r2SCAN+rVV10 with HSE06 band edges run on Mg3Se2S [Cc, #9], fluorine replacing selenium (F_Se), 4a site at x = 0.38, y = 0.25, z = 0.63, growth conditions giving the lowest defect formation energy finished: energy of formation for net charge +1 with the electron chemical potential at the VBM = -0.98 eV
DFT (r2SCAN) run on ordered Mg0.75Cd0.25O [Pmn21, #31] finished: Fröhlich α (electrons) = 1.23, stabilisation energy of the electron polaron = 93 meV, polaron mass for electrons = 0.43 mₑ, hole–LO-phonon Fröhlich coupling αh = 3.79, polaronic binding energy of a hole = 301 meV, mean LO phonon frequency ωLO = 74 meV
r2SCAN+rVV10 run on Im-3m Mo(110) on Fm-3m LuS(100) finished: work per unit area to separate the interface into two free surfaces = 2.39 J/m^2, d_min (film–substrate) = 2.62 Å, work function of the film minus that of the substrate = 2.23 eV
DFT (r2SCAN) run on α-gallium(III) fluoride finished: temperature derivative of thermal pressure in the a direction at 300 K = 1.9 MPa/K, b-axis thermal pressure coefficient at 300 K = 1.9 MPa/K, thermal pressure coefficient along the c axis at 300 K = 2.3 MPa/K
r2SCAN+rVV10 with HSE06 band edges run on HfSe2/Mo0.75W0.25Te2 van der Waals heterostructure finished: Ec(top layer) - Ec(bottom layer) = -0.993 eV
DFT (r2SCAN) run on Sn2Te3 [Pnma, #62], (001) surface plane finished: surface energy σ = 0.08 J/m^2
r2SCAN+rVV10 with HSE06's edges run on Ti3N2 [Immm, #71], partner: GaN(10-10) finished: ΦBn at the GaN(10−10) interface (r2SCAN+rVV10, HSE06 band edges) = 1.47 eV, Schottky barrier EF − EV at the junction with GaN(10−10) (r2SCAN+rVV10, HSE06-corrected band edges) = 1.78 eV
MS2 run on LaGa2 [P6/mmm], +2% uniaxial strain along [1-100] finished: computed band gap Eg = 0.00 eV; vs measured: unstrained LaGa2 (P6/mmm): band gap 0 eV (a metal, no gap)
DFT (r2SCAN) run on AgFe2Hf3 [P4/mmm, #123] finished: Fe spin moment magnitude (with SOC) = 1.47 μ_B
hybrid DFT (HSE06) run on FeSrK2O4 [I-4, #82] finished: magnitude of the largest Fe magnetic moment within atomic spheres = 3.04 μ_B, magnitude of the largest O magnetic moment within atomic spheres = 0.12 μ_B
DFT-PBEsol run on Bi2Au2K3Cs [Pm, #6] finished: GH = 6.49 GPa, VRH-averaged elastic modulus E = 17.10 GPa, highest phonon frequency at q = 0 for the cell used in the calculation = 152.6 cm^-1, mixing energy relative to Cs2AuBi and K2AuBi in the Cmcm structure = 8.432 meV/atom, νH = 0.318, longitudinal sound speed in the polycrystalline material = 2.005 km/s
r2SCAN+rVV10 with HSE06 band edges run on P63/mcm Zr5Al3C(0001) on Fm-3m BaF2(111) (remark: this method failed a lab check: a barrier's change between two metals on one substrate) finished: Schottky barrier height for electrons = 2.40 eV, Schottky barrier height for holes = 6.44 eV
DFT (r2SCAN) run on Ni4ZrAs2 [P42/mnm, #136] finished: mean net atomic charge of Zr from Bader analysis = 1.68 e, mean net atomic charge of Ni from Bader analysis = -0.06 e, mean net atomic charge of As from Bader analysis = -0.72 e
DFT (r2SCAN) run on Mn2FeInC [P4/mmm] finished: magnetization M = 0.00 μB per atom
DFT (r2SCAN) run on Zn12Hf [I4/mmm, #139] finished: N(EF) including spin-orbit coupling = 0.24 per eV per atom, cohesive energy including spin-orbit coupling = 1.93 eV atom⁻¹
SOGGA run on PtSnGe [F-43m, #216] finished: average DOS within approximately ±0.2 eV of the Fermi level = 0.399 states/eV per atom, average Fermi velocity = 7.660 10⁵ m/s, GH = 19.00 GPa, VRH-averaged elastic modulus E = 54.22 GPa, single-crystal elastic constant C11 = 157.9 GPa, single-crystal elastic constant C12 = 106.2 GPa
DFT (r2SCAN) run on ReTm2B6 [Pbam, #55] finished: reflectance at 450 nm = 42 %, reflectance at 550 nm = 41 %, reflectance at 633 nm = 40 %, reflectance at 650 nm = 40 %
hybrid DFT (HSE06) run on Ti4CuZn, (110) film, about 10 Å thick, with Au for the outermost Cu finished: average DOS within approximately ±0.2 eV of the Fermi level = 0.381 states/eV per atom, spin polarisation near the Fermi level = 12.13 %, largest on-site spin moment = 1.212 μ_B
MS-B86bl run on RhTa6Sb [P-4m2, #115], m/n superlattice, m = 2, n = 2 finished: average DOS within approximately ±0.4 eV of the Fermi level = 0.740 states/eV per atom
r2SCAN with HSE06 band edges run on ordered GaSb0.125As0.875 [F-43m, #216], carbon replacing antimony (C_Sb), growth conditions most conducive to defect formation finished: energy of formation for net charge 0 with the electron chemical potential at the VBM = 1.49 eV, energy of formation for net charge -1 with the electron chemical potential at the VBM = 1.52 eV
r2SCANh, of the electrons alone, at long wavelengths run on delafossite AgScO2 [R-3m] finished: linear birefringence = 0.090, refractive index = 2.232
r2SCAN+rVV10 run on Pm-3m YZn(110) on F-43m AlAs(110) (remark: this method failed a lab check: work of separation) finished: work per unit area to separate the interface into two free surfaces = 1.81 J/m^2
DFT (r2SCAN) run on In4Al4P3As5 [Cm], Cd substituting for In (site 2 of 4), 1 in 8 finished: substitution energy E_sub = 0.93 eV
rVV10 run on ordered PtS1.5Te0.5 [P3m1, #156] finished: E_form = -0.38 eV atom⁻¹
DFT (r2SCAN) run on AuAgZr [P21/m, #11] finished: C46 = 20.3 GPa
DFT (r2SCAN) run on AgK3F6 [P21/c, #14] finished: computed direct band gap = 2.40 eV
r2SCAN+rVV10 run on ordered SrSe0.5S0.5 [P4/mmm, #123] finished: average volume per atom = 28.8 Å³ per atom
r2SCAN+rVV10 run on CuAu (101)/rutile-type TiO2 (101) interface (remark: this method failed a lab check: a work of adhesion's change between two substrates) finished: reversible work per unit area to separate the interface into two free surfaces = 0.87 J/m^2, Wad (capped at 2γ_metal) = 0.87 J/m^2, contact angle θ = 112 degrees
r2SCAN+rVV10 run on VGaI2Cl [Cmcm, #63] finished: E_form = -0.83 eV atom⁻¹
DFT (r2SCAN) run on GaCuNi2 [P4/mmm, #123] finished: Ni 3d PDOS at EF (states/eV/Ni atom) = 0.35, Cu 3d PDOS at EF (states/eV/Cu atom) = 0.066, Ga 4s PDOS at EF (states/eV/Ga atom) = 0.076, Ga 4p PDOS at EF (states/eV/Ga atom) = 0.14
r2SCAN+rVV10 run on Ag2GeTe2Se [Cmc21, #36] finished: energy above the convex hull = 44 meV/atom, crystal binding energy relative to isolated atoms = 3.10 eV atom⁻¹, theoretical density = 5.98 g/cc, ΔEf with SOC = -0.081 eV atom⁻¹
r2SCANh run on Cu2LiSbSe4 [I-42m, #121] finished: computed band gap Eg = 0.75 eV